{"compound": "tin(II) oxide", "space_group": "Pmn2_1", "system": "antimony-on-tin substitution, in the growth that favours it most", "method": "r2SCAN+rVV10 with HSE06 band edges", "remark": "further charges may be stable", "formation energy with Fermi level at valence band top (charge -1) [eV]": 3.17}
{"compound": "F-43m GaP(110) on Cmm2 V2MoO8(010)", "method": "r2SCAN+rVV10", "shortest distance across [Å]": 1.63}
{"compound": "Al2PuCmO6", "space_group": "Cm", "method": "r2SCAN+U", "energy above hull [meV/atom]": 5, "density [g/cm³]": 10.06, "net moment [μB per formula unit]": 2}
{"compound": "B2S4Sr", "space_group": "Cc", "method": "r²SCAN", "distance to the next valence band [eV]": 0.18}
{"compound": "IrMgRuSi", "space_group": "F-43m", "method": "r²SCAN", "reflectance (450 nm) [%]": 43, "reflectance (550 nm) [%]": 37, "reflectance (633 nm) [%]": 29, "reflectance (650 nm) [%]": 27}
{"compound": "S2SnTa", "space_group": "P-6m2", "method": "r²SCAN", "field gradient Vzz (Sn) [×10²¹ V/m²]": 16.2, "field gradient's asymmetry (Sn)": 0.00, "field gradient Vzz (Ta) [×10²¹ V/m²]": -9.86, "field gradient's asymmetry (Ta)": 0.00, "quadrupole coupling size (Ta) [MHz]": 756, "highest NQR line (Ta) [MHz]": 162}
{"compound": "Cu7Pt", "space_group": "Fm-3m", "method": "r²SCAN", "remark": "metallic, and in good metals electrons carry most of the heat", "bulk over shear modulus": 2.67, "longitudinal sound speed [km/s]": 4.91, "transverse sound speed [km/s]": 2.46, "mean sound speed [km/s]": 2.76, "Debye temperature [K]": 358, "minimum lattice thermal conductivity [W/(m K)]": 1.0}
{"compound": "Hf6N", "space_group": "P-31m", "method": "r²SCAN", "vibrational free energy (50 K) [meV/atom]": 31, "vibrational free energy (100 K) [meV/atom]": 26, "vibrational free energy (200 K) [meV/atom]": 5, "vibrational free energy (298 K) [meV/atom]": -27, "vibrational free energy (600 K) [meV/atom]": -169, "vibrational free energy (1000 K) [meV/atom]": -415}
{"compound": "Fe5Mo5NaO30Sr9", "space_group": "I-4", "method": "r2SCAN+U", "largest atomic moment [μB]": 3.98, "magnetisation [T]": 0.00, "lead of parallel spins over the best other order [meV per magnetic atom]": -2}
{"compound": "Cr2Ni5Rh2", "space_group": "C2/m", "method": "r²SCAN", "remark": "metallic, and in good metals electrons carry most of the heat", "bulk over shear modulus": 1.97, "longitudinal sound speed [km/s]": 5.94, "transverse sound speed [km/s]": 3.27, "mean sound speed [km/s]": 3.64, "Debye temperature [K]": 477, "minimum lattice thermal conductivity [W/(m K)]": 1.3}
{"compound": "Ge4Ni4Zr3", "space_group": "Immm", "method": "r2SCAN + spin-orbit coupling", "remark": "The undoped crystal's own electrons and holes change the coefficient by 10 μV/K or more up to 10²⁰ per cm³ at 300 K, up to 10²¹ at 600 K and up to 10²¹ at 900 K, and the second set's often at heavier doping and lower temperature too. Those values hang on the overlap, and on giving electrons and holes the same relaxation time. HSE06 gives these bands no gap", "undoped conductivity over relaxation time (c, 300 K) [×10¹⁸ per Ω m s]": 20, "undoped conductivity over relaxation time (c, 600 K) [×10¹⁸ per Ω m s]": 25, "undoped conductivity over relaxation time (c, 900 K) [×10¹⁸ per Ω m s]": 32}
{"compound": "Ge5La8Sb", "space_group": "I-4", "method": "r²SCAN", "net moment [μB per atom]": 0.0}
{"compound": "AsBeNaO4", "space_group": "I-4", "method": "r²SCAN", "bulk over shear modulus": 1.60, "longitudinal sound speed [km/s]": 5.97, "transverse sound speed [km/s]": 3.49, "mean sound speed [km/s]": 3.87, "Debye temperature [K]": 503, "minimum lattice thermal conductivity [W/(m K)]": 1.4}
{"compound": "Br2Cs2F4Pt", "space_group": "I4/mmm", "method": "HSE06", "computed band gap [eV]": 2.7}
{"compound": "CaGe2Ru2", "space_group": "Fddd", "method": "r²SCAN", "unscreened plasma energy of free electrons [eV]": 1.61, "least unscreened plasma energy over polarisations [eV]": 1.14, "lowest plasmon [eV]": 17.15, "sunlight absorbed by an opaque piece [%]": 54, "daylight through a 10 nm film [%]": 31, "width of hyperbolic range [eV]": 0.13}
{"compound": "Ge2NiPd2Si", "space_group": "P-4m2", "method": "GGA-PBEsol", "volume [Å³ per atom]": 14}
{"compound": "AsPtY", "space_group": "P6_3/mmc", "method": "r²SCAN", "mean on site force constant (Y) [N/m]": 86, "mean on site force constant (Pt) [N/m]": 124, "mean on site force constant (As) [N/m]": 156}
{"compound": "V4Ru4Rh5", "space_group": "I4/m", "system": "99Ru Mössbauer spectrum", "method": "r²SCAN", "isomer shift against Ru metal (Ru) [mm/s]": 0.03, "quadrupole coupling (Ru) [mm/s]": -0.16, "field gradient Vzz (Ru) [×10²¹ V/m²]": -2.07, "field gradient's asymmetry (Ru)": 0.94}
{"compound": "Ba3La2Nb2O15Ti2", "space_group": "P-3m1", "method": "r2SCAN + spin-orbit coupling", "valence spin splitting [meV]": 0.00, "valence spin splitting coefficient α [eV Å]": 0.00, "conduction spin splitting [meV]": 0.00, "conduction spin splitting coefficient α [eV Å]": 0.00}
{"compound": "MnPrSn2Ti", "space_group": "I-4m2", "method": "mBEEF", "remark": "doubtful", "net moment [μB per atom]": 0.9}
{"compound": "BeCd3S4", "space_group": "P-43m", "method": "BLYP+D3(BJ)", "remark": "without LO-TO splitting", "top optical phonon [cm⁻¹]": 483}
{"compound": "F6PuRb3", "space_group": "C2", "method": "r²SCAN", "distance to the next valence band of its spin [eV]": 0.18}
{"compound": "Li2O6SnTe", "space_group": "Pnn2", "system": "at 300 K", "method": "r²SCAN", "lattice thermal conductivity within one 100 nm grain (a) [W/(m K)]": 2.1, "lattice thermal conductivity within one 100 nm grain (b) [W/(m K)]": 2.4, "lattice thermal conductivity within one 100 nm grain (c) [W/(m K)]": 2.4}
{"compound": "CrN2Se2", "space_group": "C2/m", "method": "HSE06", "computed band gap [eV]": 0.0}
{"compound": "Hg4Pb2SSe5", "space_group": "P3m1", "method": "HSE06", "remark": "doubtful", "hole mass (harmonic mean over directions) [m_e]": 1.056}
{"compound": "Pd5SeZn(100) slab", "space_group": "P4/mmm", "system": "Pd2Zn-terminated, with Pd3Se beneath", "method": "r²SCAN", "work function [eV]": 4.7}
{"compound": "Cs2Pt3Po4", "space_group": "Fmmm", "method": "r2SCAN shifted to the HSE06 gap + spin-orbit coupling", "refractive index at long wavelengths": 3.37, "electronic permittivity": 11.4, "refractive index at 589 nm": 3.35, "birefringence at long wavelengths": 0.131, "birefringence at 589 nm": 1.023, "onset of direct absorption at 1 per μm [eV]": 1.04}
{"compound": "B4YZr", "space_group": "P6/mmm", "method": "GGA-PBEsol", "elastic constant C33 [GPa]": 393.4, "elastic constant C44 [GPa]": 213.1, "Drude plasma energy (mean over directions) [eV]": 5.229, "Drude plasma energy (in the basal plane) [eV]": 5.441, "Drude plasma energy (along c) [eV]": 4.777, "resistivity times mean free path, ρλ (mean over directions) [10⁻¹⁶ Ω m²]": 12.66}
{"compound": "Nb2P4TaW", "space_group": "Pmm2", "system": "neutral missing phosphorus atom (next to 2 Nb and 4 W), 32-atom cell", "method": "r²SCAN", "density of states within about 0.4 eV of the Fermi level [states/eV per atom]": 0.385}
{"compound": "Hf2S6Sn", "space_group": "P-3m1", "method": "PET-MAD-S 1.6+D3(BJ) (machine-learned potential)", "volume [Å³ per atom]": 23}
{"compound": "As4PdSn5", "space_group": "I4/mmm", "method": "r²SCAN", "states at the Fermi level [per eV per atom]": 0.42}
{"compound": "Bi2Te2S", "space_group": "P21/m", "method": "HSE06 + spin-orbit coupling", "undoped conductivity over relaxation time (best conducting, 300 K) [×10¹⁸ per Ω m s]": 0.29, "undoped conductivity over relaxation time (best conducting, 600 K) [×10¹⁸ per Ω m s]": 4.4, "undoped conductivity over relaxation time (best conducting, 900 K) [×10¹⁸ per Ω m s]": 15, "undoped conductivity over relaxation time (second, 300 K) [×10¹⁸ per Ω m s]": 0.075, "undoped conductivity over relaxation time (second, 600 K) [×10¹⁸ per Ω m s]": 0.99, "undoped conductivity over relaxation time (second, 900 K) [×10¹⁸ per Ω m s]": 2.9}